DFT results

KCoMn2Br8 (P2/m) by HSE => calculated band gap in one spin channel 4.30 eV
Nb4MgO10 (P1) by r²SCAN+SOC (remark: The undoped crystal's own electrons and holes change the coefficient by 10 μV/K or more up to 10¹⁹ per cm³ at 600 K and up to 10²⁰ at 900 K, and the second set's often at heavier doping and lower temperature too. Those values, of which some even have their sign reversed, hang on the gap, and on giving electrons and holes the same relaxation time. r2SCAN usually makes a gap too narrow. HSE06 gives these bands a gap of 1.26 eV) => intrinsic charge-carrier density (n_i, 300 K) 3.7e+15 per cm³, intrinsic charge-carrier density (n_i, 600 K) 2.4e+18 per cm³, intrinsic charge-carrier density (n_i, 900 K) 2.7e+19 per cm³
P42/mnm MgF2(110) on Imma Zn2SnO4(001) [spinel (100)] by r²SCAN+rVV10 with HSE06 band edges => VBM of MgF2 relative to Zn2SnO4 -3.27 eV, CBM of MgF2 relative to Zn2SnO4 3.54 eV
BiLa6As3P2 (C2/m) by r²SCAN+rVV10 => mean Bader charge on lanthanum atoms 1.67 e, mean Bader charge on bismuth atoms -1.46 e, mean Bader charge on arsenic atoms -1.68 e, mean Bader charge on phosphorus atoms -1.75 e
C22H46N6S2 (P-1) by r²SCAN+rVV10 => 45 component of the elastic stiffness tensor in Voigt notation 0.6 GPa, 46 component of the elastic stiffness tensor in Voigt notation 1.1 GPa, 56 component of the elastic stiffness tensor in Voigt notation -1.9 GPa
MoRh2O6 (P4_2/mnm) by r²SCAN+SOC (remark: The undoped crystal's own electrons and holes change the coefficient by 10 μV/K or more up to 10²¹ per cm³ at 300 K, up to 10²¹ at 600 K and up to 10²¹ at 900 K, and the second set's often at heavier doping and lower temperature too. Those values, of which some even have their sign reversed, hang on the overlap, and on giving electrons and holes the same relaxation time. r2SCAN can close a real gap. HSE06 gives these bands a gap of 0.63 eV) => intrinsic σ/τ along the a axis at 300 K 25 ×10¹⁸ per Ω m s, intrinsic σ/τ along the a axis at 600 K 34 ×10¹⁸ per Ω m s, intrinsic σ/τ along the a axis at 900 K 47 ×10¹⁸ per Ω m s, undoped electrical conductivity over relaxation time along the c axis at 300 K 31 ×10¹⁸ per Ω m s, undoped electrical conductivity over relaxation time along the c axis at 600 K 33 ×10¹⁸ per Ω m s, undoped electrical conductivity over relaxation time along the c axis at 900 K 35 ×10¹⁸ per Ω m s
PtP2S6 (C2) by r²SCAN+rVV10 => mean onsite force constant of the platinum atoms 286 N/m, mean onsite force constant of the phosphorus atoms 380 N/m, mean onsite force constant of the sulfur atoms 169 N/m
cubic CoSe2 by r²SCAN => density of electronic states at ε_F 0.26 per eV per atom
Cu4ZrSi2 (P4_2/mnm) by r²SCAN => V/N 13.4 Å^3/atom
Cr(PO4)F (C2/c) by r²SCAN+U => phonon band centre 470 cm-1, θ_D (from mean phonon frequency) 902 K, max. phononic bandgap width 195 cm-1, zero-point vibrational energy 87.5 meV per atom, mass-specific isochoric heat capacity at 298 K 0.701 J g⁻¹ K⁻¹
CuCeS2 (P2_1/c) by r²SCAN (remark: without scattering by spins) => r2SCAN phonon thermal conductivity in the a direction at 300 K from Boltzmann transport theory 1.08 W/(m K), r2SCAN lattice thermal conductivity κ_L in the b direction at 300 K from the phonon Boltzmann equation 1.12 W/(m K), κ_ph ∥ c (300 K, BTE, r2SCAN) 1.09 W/(m K), κ_L (avg., isotopically pure, 300 K, r2SCAN-BTE) 1.10 W/(m K), maximum directional lattice thermal conductivity at 300 K from the Boltzmann transport equation with r2SCAN 1.12 W/(m K)
MoAlCa2O6 (P2_1/c) by r²SCAN+U => Ca RMS displacement per axis at 0 K 0.048 angstrom, Al RMS displacement per axis at 0 K 0.043 angstrom, Mo RMS displacement per axis at 0 K 0.030 angstrom, O RMS displacement per axis at 0 K 0.055 angstrom